Task: estimate the r²SCAN result for Fe5In2Si (I4/mmm).
Answer: net magnetization 0.00 Bohr magnetons per atom

Task: estimate the r²SCAN result for LaSc5Zn4 (P4/mmm).
Answer: net magnetization 0.00 Bohr magnetons per atom

Task: estimate the HSE06 result for MnRhGa (Pnma) (remark: not the ground state).
Answer: net magnetization 1.34 Bohr magnetons per atom

Task: estimate the GGA-PBEsol result for Fe2NiAl3 (P4/mmm) (at the lattice parameters of Fe2IrAl3).
Answer: net magnetization 0.15 Bohr magnetons per atom

Q: What does GGA-PBEsol give for Rb2RhCo2S4 (Fmmm)?
A: The net magnetization is 0.33 Bohr magnetons per atom.

Q: What does r2SCAN+U give for MgMnP4O12 (C2/c)?
A: The net magnetization is 0.00 Bohr magnetons per atom.

Q: What does r2SCAN+rVV10 give for CaPbTe2 (P4/nmm)?
A: The net magnetization is 0.00 Bohr magnetons per atom.

Task: estimate the r2SCAN+rVV10 result for CuBS2 (P4_12_12).
Answer: net magnetization 0.00 Bohr magnetons per atom

Q: What does r2SCAN+rVV10 give for LaCO (C2/m)?
A: The net magnetization is 0.00 Bohr magnetons per atom.

Task: estimate the r²SCAN result for Zr3N2 (R-3c).
Answer: net magnetization 0.00 Bohr magnetons per atom

Task: estimate the r2SCAN+rVV10 result for Au2PuCl6 (C2/c).
Answer: net magnetization 0.46 Bohr magnetons per atom

Q: What does HSE06+D3 give for Tl-2212 (TBCCO-2212) (remark: in its own antiferromagnetic order)?
A: The net magnetization is 0.00 Bohr magnetons per atom.